Simulation summary

With PET-OMat-S (machine-learned potential), we obtain for tetragonal SrCu₂O₄ (I4₁/a, tetragonal) a unit cell volume of 347.4 Å³, a number of atoms in the cell of 28 and a volume per atom of 12.41 Å³.
Calculations on tetragonal AlGaP₂ (P4̄m2, tetragonal) with MS2 yield a unit cell volume of 82.44 Å³ and a number of atoms in the cell of 4.
Calculations on hexagonal Nb₄C₂SnS (P6̄m2, hexagonal) with DFT-PBEsol yield a unit cell volume of 115.8 Å³, a number of atoms in the cell of 8 and a volume per atom of 14.47 Å³.
With DFT-r2SCAN, we obtain for orthorhombic Ba₂TiSnO₆ (Amm2, orthorhombic) a unit cell volume (20 atoms) of 272.7 Å³ and a volume per atom of 13.63 Å³.
Calculations on orthorhombic AuMo₂S₄Cl (Pmm2, orthorhombic) with r2SCAN+rVV10 yield a unit cell volume (16 atoms) of 326.6 Å³.
Calculations on orthorhombic Sr₃TaO₅ (Immm, orthorhombic) with DFT-r2SCAN yield a unit cell volume (18 atoms) of 281.9 Å³ and a volume per atom of 15.66 Å³.
With DFT-PBEsol, we obtain for tetragonal strontium yttrium tantalate (Sr₂YTaO₆) (I4/m, tetragonal) a unit cell volume of 279.2 Å³, a number of atoms in the cell of 20 and a volume per atom of 13.96 Å³.
With DFT-PBEsol, we obtain for Ba4Zn2Bi3P (Cm) a unit cell volume (Z = 2) of 683.1 Å³.